First-principles data

PdWB (Cmcm, no. 63) was studied in DFT-r2SCAN, where its Re ε_r at 633 nm wavelength equals 1.6 and its imaginary part of the dielectric constant at a wavelength of 633 nm equals 29.
Within DFT-PBEsol, PdCo2RhO6 (R3) (R3 order with 75% unlike pairs) is found to have an average volume per atom of 9.5 Å³ per atom.
Within DFT-r2SCAN, ordered ZnTe0.125Se0.875 (F-43m, no. 216) is found to have a temperature coefficient of the band gap at 300 K of -0.39 meV/K, a zero-point renormalization of the band gap of -75 meV, a vibrational correction to the energy gap at 300 K including zero-point motion of -157 meV, a band gap shift ΔE_g at 300 K relative to 0 K of -82 meV and an average high-frequency dielectric constant ε_∞ of 6.60.
BiLaSb2 (P4/mmm, no. 123) was studied in r2SCAN+rVV10, where its magnitude of e²qQ/h at the Bi site equals 375 MHz, its highest zero-field quadrupole resonance frequency of the Bi nuclei equals 62.5 MHz, its electric field gradient V_zz at Sb equals 38.3 ×10²¹ V/m², its η_Q(Sb) equals 0.23, its magnitude of e²qQ/h at the Sb site equals 503 MHz and its highest zero-field quadrupole resonance frequency of the Sb nuclei equals 149 MHz.
Cs4Pr3BiS8 (R-3m) was studied in r2SCAN+rVV10 shifted to the HSE06 gap (remark: 4f levels left out), where its optical absorption edge at 1 μm⁻¹ (direct transitions only) equals 3.36 eV, its theoretical absorption threshold measured from the band-gap energy equals 0.45 eV, its optical absorption edge at 10 μm⁻¹ (direct transitions only) equals 3.76 eV, its absorption coefficient at 589 nm from direct transitions equals 0.00 per μm and its limiting efficiency of a 0.5-micrometre-thick solar cell based on the direct absorption spectrum equals 1.8 %.
In6NP4As (R3, no. 146) (+2% biaxial strain in (0001), no Poisson relaxation) was studied in DFT-PBEsol, where its lowest q = 0 optical phonon frequency ν_opt (minus sign if imaginary) equals 52.80 cm-1.
Zn4Hg2TeSSe4 (C2, no. 5) (+2.4% shear deformation between [100] and [010]) was studied in Stillinger-Weber (force field), where its lowest q = 0 optical phonon frequency ν_opt (minus sign if imaginary) equals 63.14 cm-1.
SnIrTi6 (Amm2, no. 38) was studied in DFT-r2SCAN, where its mean Bader basin volume V_Bader of Ti equals 13.2 Å³, its mean Bader basin volume V_Bader of Ir equals 29.7 Å³ and its mean Bader basin volume V_Bader of Sn equals 27.5 Å³.